{"formula": "Pt₂IrMg₇", "sg": "P3m1", "xc": "DFT-r2SCAN", "total DOS at the Fermi energy calculated with SOC [per eV per atom]": 0.30, "cohesive energy with SOC [eV/atom]": 3.36}
{"formula": "Pd2AuZn5", "sg": "I4/mmm", "xc": "DFT-r2SCAN", "total DOS at the Fermi energy calculated with SOC [per eV per atom]": 0.29}
{"formula": "IrCaAs", "sg": "Cmcm", "xc": "DFT-r2SCAN", "total DOS at the Fermi energy calculated with SOC [per eV per atom]": 0.32}
{"formula": "SnHgAg₂Te₂Se₂", "sg": "Fmm2", "xc": "r2SCAN+rVV10", "total DOS at the Fermi energy calculated with SOC [per eV per atom]": 0.015}
{"formula": "Pt₁₂CrTi₃", "sg": "P4/mmm", "xc": "DFT-r2SCAN", "total DOS at the Fermi energy calculated with SOC [per eV per atom]": 0.53, "cohesive energy with SOC [eV/atom]": 5.72}
{"formula": "Ag14GaSn", "sg": "Amm2", "xc": "DFT-r2SCAN", "total DOS at the Fermi energy calculated with SOC [per eV per atom]": 0.26}
{"formula": "L10 VIr", "sg": "P4/mmm", "xc": "DFT-r2SCAN", "total DOS at the Fermi energy calculated with SOC [per eV per atom]": 0.82, "cohesive energy with SOC [eV/atom]": 6.07}
{"formula": "GaIr₂Li₆", "sg": "R3̄m", "xc": "DFT-r2SCAN", "total DOS at the Fermi energy calculated with SOC [per eV per atom]": 0.34}
{"formula": "SnGa₃Au₄La₂", "sg": "P4̄m2", "xc": "DFT-r2SCAN", "total DOS at the Fermi energy calculated with SOC [per eV per atom]": 0.43}
{"formula": "Ta3VB8", "sg": "P6/mmm", "xc": "DFT-r2SCAN", "total DOS at the Fermi energy calculated with SOC [per eV per atom]": 0.34, "cohesive energy with SOC [eV/atom]": 7.09}
{"formula": "Ba4CrTa3O12", "sg": "Im-3m", "xc": "r2SCAN+U", "total DOS at the Fermi energy calculated with SOC [per eV per atom]": 0.19}
{"formula": "Hf2Cu3Ga4", "sg": "Cmce", "xc": "DFT-r2SCAN", "total DOS at the Fermi energy calculated with SOC [per eV per atom]": 0.30}
{"formula": "Sn₂AgTe₄", "sg": "R3̄m", "xc": "r2SCAN+rVV10", "total DOS at the Fermi energy calculated with SOC [per eV per atom]": 0.35}
{"formula": "AlTa₄Ge", "sg": "I422", "xc": "DFT-r2SCAN", "total DOS at the Fermi energy calculated with SOC [per eV per atom]": 0.58}
{"formula": "Al₃Pt₄ScCa₂", "sg": "P4̄m2", "xc": "DFT-r2SCAN", "total DOS at the Fermi energy calculated with SOC [per eV per atom]": 0.55, "cohesive energy with SOC [eV/atom]": 5.03}
{"formula": "SnAu₅Ba₆", "sg": "Immm", "xc": "DFT-r2SCAN", "total DOS at the Fermi energy calculated with SOC [per eV per atom]": 0.69}